First-principles data

r²SCAN gives monoclinic Y2Te4O11 (space group No. 15) a modulus of hydrostatic compression of 55.6 GPa.
r²SCAN gives RbC3O3 (space group C2/m) a G of 9.4 GPa, an E-modulus of 25.1 GPa, a transverse contraction ratio of 0.33, a calculated density of 2.88 g/cc, a modulus of hydrostatic compression of 19.6 GPa and an A^U of 6.7.
HSE06 predicts that tetragonal ordered W2.5Mo0.5Ni (space group No. 115) has a calculated band gap Eg of 0.0 eV.
r2SCAN+rVV10 predicts that monoclinic C16H17NO4SZn (space group No. 4) has an elastic tensor component C44 of 4.4 GPa, an elastic tensor component C55 of 6.3 GPa, an elastic tensor component C66 of 5.6 GPa, an elastic tensor component C15 of -2.7 GPa, an elastic tensor component C25 of 3.4 GPa and an elastic tensor component C35 of -4.3 GPa.
r²SCAN predicts that monoclinic ZnYF5 (space group No. 15) has an αe of 4.35, an electron polaron binding energy Ep of 221 meV, a m*_pol (electron) of 1.7 m_e and an average longitudinal optical (LO) phonon energy of 48 meV.
r2SCAN with HSE06 band edges gives C incorporated on the Sb sublattice in tetragonal PtFeTi2Sb2 (space group No. 122) (remark: further charges may be stable) a number of unpaired electrons per defect of charge +2 of 1, a number of unpaired electrons per defect of charge +1 of 2 and a number of unpaired electrons per defect of charge -1 of 0.00.
r2SCAN+rVV10 predicts that tetragonal BiSn2Ga2 (space group No. 127) has a Vzz(Ga) of -2.69 ×10²¹ V/m², an asymmetry parameter of the electric field gradient at Ga of 0.78, a magnitude of the Ga quadrupole coupling constant of 11.1 MHz, a Ga NQR frequency ν_NQR (highest line) of 6.10 MHz, a Vzz(Sn) of 5.84 ×10²¹ V/m² and an asymmetry parameter of the electric field gradient at Sn of 0.10.
r2SCAN with HSE06 band edges predicts that Cl on O's site in AgIr(SO4)2 (space group C2/m) (site 8j at 0.02 0.26 0.29, in the growth that favours it most) (remark: further charges may be stable) has a formation energy at the VBM for charge state -1 of 3.86 eV.